DFT results

r2SCAN+rVV10 run on Rb2AcUTe4 (P2/m) finished: E_above_hull = 7 meV atom⁻¹, cohesive energy of the solid = 4.19 eV per atom, mass density = 5.79 g/cm^3, formation energy per atom including spin-orbit coupling = -1.471 eV per atom
r2SCAN+rVV10 run on K2Pb5Cl12 (C2/m) finished: E_above_hull = 92 meV atom⁻¹, cohesive energy of the solid = 3.30 eV per atom, mass density = 4.49 g/cm^3, formation energy per atom including spin-orbit coupling = -1.480 eV per atom
r2SCAN+rVV10 run on C17H13BrN4O2 (P-1) finished: E_above_hull = 242 meV atom⁻¹, cohesive energy of the solid = 5.19 eV per atom, mass density = 1.77 g/cm^3
r2SCAN+rVV10 run on C8H16F4O2Te (P-1) finished: E_above_hull = 155 meV atom⁻¹, cohesive energy of the solid = 4.16 eV per atom, mass density = 2.13 g/cm^3, formation energy per atom including spin-orbit coupling = -0.586 eV per atom
r2SCAN+U run on CaNiF4 (C2/c) finished: E_above_hull = 73 meV atom⁻¹, mass density = 3.96 g/cm^3
r2SCAN+rVV10 run on BaP2S6 (C2/c) finished: E_above_hull = 82 meV atom⁻¹, cohesive energy of the solid = 3.87 eV per atom, mass density = 2.80 g/cm^3
r2SCAN+U+rVV10 run on Rb2KVI6 (R-3) finished: E_above_hull = 42 meV atom⁻¹, mass density = 4.02 g/cm^3, formation energy per atom including spin-orbit coupling = -1.209 eV per atom
r2SCAN+rVV10 run on LaCeH2I4 (P-6m2) finished: E_above_hull = 4 meV atom⁻¹, cohesive energy of the solid = 3.85 eV per atom, mass density = 5.55 g/cm^3
r2SCAN+rVV10 run on Tl2AgU2S6 (C2/m) finished: E_above_hull = 30 meV atom⁻¹, cohesive energy of the solid = 4.62 eV per atom, mass density = 6.54 g/cm^3
r2SCAN meta-GGA run on WO3 (Pbcn) finished: E_above_hull = 0.0 meV atom⁻¹, cohesive energy of the solid = 6.44 eV per atom, mass density = 7.13 g/cm^3, formation energy per atom including spin-orbit coupling = -2.298 eV per atom [observed: density = 7.16 g/cm³ (rhombic); WO3 (P21/c): cohesive energy = 2439.8 kJ/mol, or 6.3217 eV per atom (enthalpy of atomisation at 298.15 K), formation enthalpy = -201.45 kcal/mol (298 K, yellow form)]
r2SCAN+rVV10 run on C28H24O4S4 (P-1) finished: E_above_hull = 205 meV atom⁻¹, cohesive energy of the solid = 5.02 eV per atom, mass density = 1.49 g/cm^3
r2SCAN+U run on Cs3V4O8(TeO3)2Cl (Pnnm) finished: E_above_hull = 0.0 meV atom⁻¹, mass density = 4.08 g/cm^3, formation energy per atom including spin-orbit coupling = -2.131 eV per atom
r2SCAN meta-GGA run on PrZn3As3 (P63/mmc) (remark: 4f levels left out) finished: E_above_hull = 0.0 meV atom⁻¹, mass density = 6.00 g/cm^3
r2SCAN+U+rVV10 run on InTi2I6 (C2) finished: E_above_hull = 54 meV atom⁻¹, mass density = 4.67 g/cm^3, formation energy per atom including spin-orbit coupling = -0.804 eV per atom
r2SCAN meta-GGA run on AgTiMoO6 (P1) finished: E_above_hull = 82 meV atom⁻¹, cohesive energy of the solid = 5.36 eV per atom, mass density = 5.32 g/cm^3
r2SCAN meta-GGA run on K2CaZr3O8 (R3m) finished: E_above_hull = 72 meV atom⁻¹, cohesive energy of the solid = 6.31 eV per atom, mass density = 3.58 g/cm^3